Computed values

With a fit to the RPA's screening (on r2SCAN's bands), we obtain for Rb3As7 (P21) an inverse screening length of 1.12 Å⁻¹.

With LDA, we obtain for antifluorite Li$_2$S (Fm$\bar{3}$m) (+1.5% biaxial strain in the (110) plane) a computed E$_g$^dir of 3.997 eV.

Calculations on orthorhombic Co$_3$Ag (Imm2) with MACE-MPA-0 (machine-learned potential) yield a lowest zone-center optical phonon frequency (negative if imaginary) of 51.33 cm-1.

Calculations on trigonal HgZn$_2$Se$_2$Te (P3m1) with Stillinger-Weber (force field) yield a lowest zone-center optical phonon frequency (negative if imaginary) of 40.75 cm-1.

With r²SCAN, we obtain for tetragonal Li$_4$SiO$_4$ (P$\bar{4}$2$_1$c) an atomic volume of 9.2 Å³/atom.

With r2SCAN, of the electrons alone, at long wavelengths, we obtain for monoclinic HgAlS$_2$ (C2/m) a double refraction of 0.548 and a n of 2.427.

Calculations on monoclinic YBO$_3$ with r2SCAN0 yield a computed minimum direct band gap of 8.37 eV, a ρ$_{calc}$ of 4.57 g/cc and an energy relative to competing phases of -91 meV atom⁻¹.

With PBE+D3(BJ), we obtain for K (Im-3m) (-2.4% biaxial strain in the (110) plane) a D(E) averaged from about 0.2 eV below to about 0.2 eV above E$_F$ of 0.721 states/eV per atom, a mean Fermi velocity ⟨v$_F$⟩ of 8.340 10⁵ m/s, a direction-averaged ω$_p$ of 4.320 eV, a directionally averaged resistivity–mean free path product of 20.99 10⁻¹⁶ Ω m², a ΔE vs. the undeformed cell of 1.988 meV atom⁻¹ and a mean in-plane stress (negative in compression) of -0.197 GPa. Experiment gives unstrained K (bcc, Im-3m) a plasma energy of 3.72 eV (optical).

Calculations on GaAlN2 (P3m1) (+2.4% biaxial strain in the (0001) plane, other dimensions held) with GGA-PBEsol yield a ΔE vs. the undeformed cell of 17.82 meV atom⁻¹ and a mean in-plane stress (negative in compression) of 10.66 GPa.

Calculations on orthorhombic UBe (Cmcm) with r²SCAN yield a maximum atomic magnetic moment μ$_{max}$ of 1.30 Bohr magnetons, a magnetization of 0.00 T, an abs(P(E$_F$)) of 0.0 % and a ferromagnetic stabilization energy relative to the lowest competing magnetic order of -7.6 meV per magnetic atom.

With r2SCAN+rVV10, we obtain for tetragonal KCu$_2$Se$_2$ (I4/mmm) a ρ$_{calc}$ of 5.15 g/cc, an atomization energy per atom of 3.56 eV per atom and a N(E$_F$) of 0.502 per eV per atom.

With GGA-PBE, we obtain for KCaI3 (Cmcm) a ρ$_{calc}$ of 3.64 g/cc, an energy relative to competing phases of 10 meV atom⁻¹ and an atomization energy per atom of 2.92 eV per atom. In the lab, it shows a density of 3.81 g/cm³.